DFT results

Formula	Space group	System	Method	Remark	Result
orthorhombic B4MoV3	#25	-	DFT-r2SCAN	-	NN B–B separation 1.80 angstrom; nearest-neighbour V–B distance 2.24 angstrom; nearest-neighbour Mo–B distance 2.28 angstrom
cubic Cd8SeTe7	#216	fluorine-on-tellurium substitution, 24g (0.5, 0.25, 0.25), in the defect's most favourable growth limit	r²SCAN+rVV10 with HSE06 band edges	-	defect formation energy of the +1 charge state for EF at the valence band edge 0.49 eV; defect formation energy of the -1 charge state for EF at the valence band edge 2.71 eV
monoclinic MgO4W(11-1) slab	#13	terminated by O over O and MgWO2, from the bulk band edges	DFT-HSE06	-	VBM depth below vacuum 8.89 eV
tetragonal GeSi3	#115	holes in the valence band	r²SCAN+SOC	The undoped crystal's own electrons and holes change the coefficient by 10 μV/K or more up to 10¹⁸ per cm³ at 600 K and up to 10¹⁹ at 900 K, and the second set's often at heavier doping and lower temperature too. Those values hang on the gap, and on giving electrons and holes the same relaxation time. r2SCAN usually makes a gap too narrow. HSE06 gives these bands a gap of 0.89 eV	Seebeck coefficient S at T = 600 K and doping concentration 1e+18 cm⁻³ 540 μV/K; Seebeck coefficient S at T = 600 K and doping concentration 1e+19 cm⁻³ 382 μV/K; Seebeck coefficient S at T = 600 K and doping concentration 1e+20 cm⁻³ 200 μV/K; Seebeck coefficient S at T = 600 K and doping concentration 1e+21 cm⁻³ 63 μV/K
orthorhombic O4SiSr2	#70	-	DFT-r2SCAN	-	mh* along b 2.1 m₀; mh* (∥ a) 3.1 m₀; mh* (∥ c) 3.2 m₀
BaAu2Sn2	I4/mmm	-	DFT-r2SCAN	-	abs. cross section per particle volume (small sphere in water, 400–700 nm) 16 μm²/μm³; abs. cross section per particle volume (small sphere in water, 700–1350 nm) 8.4 μm²/μm³
monoclinic BaO8Ru2	#12	-	DFT-r2SCAN	-	ρλ product along the least favorable axis 169 ×10⁻¹⁶ Ω m²; transport spin polarization Pt 100 %
Rb2ThCl4F2	C2/m	-	r²SCAN+rVV10	-	main component Vzz of the EFG tensor at Rb -2.79 ×10²¹ V/m²; asymmetry parameter η of the Rb EFG tensor 0.80; modulus of the rubidium nuclear quadrupole coupling e²Qq/h 9.00 MHz; Rb NQR frequency ν_NQR (highest line) 4.95 MHz; main component Vzz of the EFG tensor at Th -43.6 ×10²¹ V/m²; asymmetry parameter η of the Th EFG tensor 0.33
monoclinic C3Ta2Ti2	#12	-	DFT-r2SCAN	-	average volume per atom 12.0 Å³/atom
triclinic Ba2Fe7O18	#2	-	r²SCAN+U	-	band gap pressure coefficient 2.6 meV/GPa; computed band-gap deformation potential dE_g/d ln V -0.32 eV; computed rate of change of the minimum vertical gap with the natural logarithm of volume 0.28 eV; logarithmic derivative of the magnetic moment with respect to volume 0.56; bulk modulus of elasticity 121 GPa
tetragonal BaScSn	#129	-	MACE-MPA-0 (machine-learned potential)	without LO-TO splitting	maximum zone-center phonon frequency (no LO-TO splitting) 161 cm^-1
monoclinic Br8CuK3Na3	#12	-	r²SCAN+rVV10 shifted to the HSE06 gap	-	long-wavelength refractive index 1.70; ion-clamped dielectric constant 2.87; refractive index at 589 nm 1.77; birefringence in the long-wavelength limit 0.027; optical birefringence at 589 nm 0.047; direct absorption onset at α = 1 μm⁻¹ 2.41 eV